First-principles data

formula & symmetry & system & functional & remark & result \\
\hline
monoclinic Ga2O3 & - & indium–gallium complex (In_Ga–Ga_i) & r²SCAN & - & (+3/+1) thermodynamic transition level above the valence band edge 2.64 eV \\
BaTe2 & I4/mcm & interstitial H & r2SCAN+rVV10 with HSE06 band edges & further charges may be stable & (+1/-1) thermodynamic transition level above the valence band edge 0.28 eV; (+1/-1) thermodynamic transition level below the conduction band edge 0.84 eV \\
orthorhombic InAsS3 & Pnma & arsenic-on-indium antisite defect (As_In) & HSE06 & further charges may be stable & (+2/+1) thermodynamic transition level above the valence band edge 0.16 eV; (+2/+1) thermodynamic transition level below the conduction band edge 1.50 eV; (+1/0) thermodynamic transition level above the valence band edge 0.51 eV; (+1/0) thermodynamic transition level below the conduction band edge 1.15 eV \\
monoclinic HfO2 & P21/c & magnesium–tin complex (Mg_Hf–Sn_Hf) & r²SCAN & - & (0/-2) thermodynamic transition level above the valence band edge 0.58 eV; (-2/-4) thermodynamic transition level above the valence band edge 4.06 eV \\
orthorhombic ZnAs & Pbca & selenium at the arsenic position (Se_As) & r2SCAN with HSE06 band edges & - & (+1/-1) thermodynamic transition level above the valence band edge 0.66 eV; (+1/-1) thermodynamic transition level below the conduction band edge 0.24 eV \\
wolframite-type ScTaO4 & - & hydrogen interstitial (H_i) & HSE06 & further charges may be stable & (+1/-1) thermodynamic transition level above the valence band edge 4.80 eV; (+1/-1) thermodynamic transition level below the conduction band edge 1.02 eV \\
rhombohedral BiInTe2 & R3m & fluorine at the tellurium position (F_Te), Wyckoff position 3a (0, 0, 0.59) & r2SCAN+rVV10 with HSE06 band edges & The perfect crystal gains by a distortion that a defect or a carrier set off in another calculation, so it is probably unstable at 0 K, and these numbers are for the undistorted form & (0/-1) thermodynamic transition level above the valence band edge 0.00 eV; (0/-1) thermodynamic transition level below the conduction band edge 0.15 eV \\
O3-NaRhO2 & - & rhodium-on-sodium antisite defect (Rh_Na) & HSE06 & - & (+1/0) thermodynamic transition level above the valence band edge 1.08 eV; (+1/0) thermodynamic transition level below the conduction band edge 2.14 eV \\
AcCl3 & P63/m & Zr on Ac's site & r2SCAN+rVV10 with HSE06 band edges & - & (+1/0) thermodynamic transition level above the valence band edge 3.47 eV; (+1/0) thermodynamic transition level below the conduction band edge 2.91 eV; (0/-1) thermodynamic transition level above the valence band edge 5.01 eV; (0/-1) thermodynamic transition level below the conduction band edge 1.36 eV; (-1/-2) thermodynamic transition level above the valence band edge 6.01 eV; (-1/-2) thermodynamic transition level below the conduction band edge 0.37 eV \\
monoclinic SrSeO4 & P21/c & interstitial strontium (Sr_i) & HSE06 & further charges may be stable & (+2/0) thermodynamic transition level above the valence band edge 3.47 eV; (+2/0) thermodynamic transition level below the conduction band edge 2.50 eV \\
triclinic La3Mo4O16F & P-1 & sulfur at the fluorine position (S_F) & HSE06 & further charges may be stable & (+3/+1) thermodynamic transition level above the valence band edge 2.73 eV; (+3/+1) thermodynamic transition level below the conduction band edge 2.36 eV; (+1/-1) thermodynamic transition level above the valence band edge 3.20 eV; (+1/-1) thermodynamic transition level below the conduction band edge 1.89 eV \\
monoclinic ZrO2 & P21/c & Cl on O's site next to Ge on Zr's site & HSE06 & - & (+1/-1) thermodynamic transition level above the valence band edge 3.83 eV; (+1/-1) thermodynamic transition level below the conduction band edge 1.38 eV \\
cubic Rb2PdF6 & Fm-3m & hydrogen interstitial (H_i) & HSE06 & - & (+1/0) thermodynamic transition level above the valence band edge 2.19 eV; (+1/0) thermodynamic transition level below the conduction band edge 2.42 eV; (0/-1) thermodynamic transition level above the valence band edge 3.55 eV; (0/-1) thermodynamic transition level below the conduction band edge 1.06 eV \\
orthorhombic LaInO3 & - & interstitial oxygen (O_i) & r2SCAN with HSE06 band edges & - & (+2/+1) thermodynamic transition level above the valence band edge 0.06 eV; (+2/+1) thermodynamic transition level below the conduction band edge 4.25 eV; (+1/0) thermodynamic transition level above the valence band edge 0.75 eV; (+1/0) thermodynamic transition level below the conduction band edge 3.56 eV; (0/-2) thermodynamic transition level above the valence band edge 2.25 eV; (0/-2) thermodynamic transition level below the conduction band edge 2.05 eV \\
tetragonal Ag2ZnSiTe4 & I-4 & fluorine at the tellurium position (F_Te) & r2SCAN+rVV10 with HSE06 band edges & - & (+1/-1) thermodynamic transition level above the valence band edge 1.02 eV; (+1/-1) thermodynamic transition level below the conduction band edge 0.54 eV \\
orthorhombic NaRhZrO4 & Imma & zirconium-on-rhodium antisite defect (Zr_Rh) & r2SCAN with HSE06 band edges & - & (+1/0) thermodynamic transition level above the valence band edge 1.95 eV; (+1/0) thermodynamic transition level below the conduction band edge 1.13 eV; (0/-1) thermodynamic transition level above the valence band edge 2.24 eV; (0/-1) thermodynamic transition level below the conduction band edge 0.84 eV \\